Calculated properties

| Compound | Space group | Case | Functional | Remark | Result |
|---|---|---|---|---|---|
| Zn3InGaO6 | R3m | F on O's site, site 3a at 0 0 0.57 | HSE06 hybrid DFT | - | transition level above valence band (+1/0) 2.77 eV; transition level below conduction band (+1/0) 0.03 eV |
| CaV2O6 | C2/m | Ni on V's site | HSE06 hybrid DFT | - | transition level above valence band (-1/-2) 3.57 eV; transition level below conduction band (-1/-2) 0.94 eV |
| perovskite CsCaF3 | - | Ca_Cs | HSE06 hybrid DFT | - | transition level above valence band (+1/0) 8.12 eV; transition level below conduction band (+1/0) 1.12 eV; transition level above valence band (0/-1) 8.54 eV; transition level below conduction band (0/-1) 0.70 eV |
| cubic Y2O3 | Ia-3 | Si on Y's site | PBE0 | - | transition level above valence band (+2/+1) 1.07 eV; transition level above valence band (+1/-1) 5.05 eV |
| tetragonal rutile SnO2 | - | V_Sn–H_i complex | HSE06 hybrid DFT | v_Sn–H_i can rearrange into a lower defect | transition level above valence band (-2/-3) 2.14 eV; transition level below conduction band (-2/-3) 0.70 eV |
| B1 SrS | - | Y_Sr | HSE06 hybrid DFT | further charges may be stable | transition level above valence band (+1/0) 3.39 eV; transition level below conduction band (+1/0) 0.05 eV |
| Ca2Bi2Se5 | P-3m1, No. 164 | V_Ca | r2SCAN+rVV10 with HSE06 band edges | - | transition level above valence band (0/-1) 0.01 eV; transition level below conduction band (0/-1) 1.43 eV; transition level above valence band (-1/-2) 0.05 eV; transition level below conduction band (-1/-2) 1.39 eV |
| tetragonal LaVO4 | I41/amd | F on O's site | r2SCAN with HSE06 band edges | - | transition level above valence band (+1/0) 3.43 eV; transition level below conduction band (+1/0) 1.15 eV |
| cubic diamond (C) | - | Li_i | r2SCAN with HSE06 band edges | further charges may be stable | transition level above valence band (+1/0) 4.59 eV; transition level below conduction band (+1/0) 0.71 eV |
| BaMo4O8(PO4)2 | I-42m | F on O's site, site 8i at 0.14 0.14 0.22 | HSE06 hybrid DFT | - | transition level above valence band (+1/0) 1.01 eV; transition level below conduction band (+1/0) 2.20 eV |
| BiTaO4 | Pnna, No. 52 | Ti_Ta | HSE06 hybrid DFT | - | transition level above valence band (+2/+1) 1.09 eV; transition level below conduction band (+2/+1) 3.36 eV; transition level above valence band (+1/-1) 1.10 eV; transition level below conduction band (+1/-1) 3.36 eV |
| baddeleyite-type TiO2 | P21/c, No. 14 | Ti_i | r2SCAN with HSE06 band edges | further charges may be stable | transition level above valence band (+4/+3) 2.10 eV; transition level below conduction band (+4/+3) 1.74 eV; transition level above valence band (+3/+2) 2.72 eV; transition level below conduction band (+3/+2) 1.12 eV; transition level above valence band (+2/+1) 2.93 eV; transition level below conduction band (+2/+1) 0.91 eV |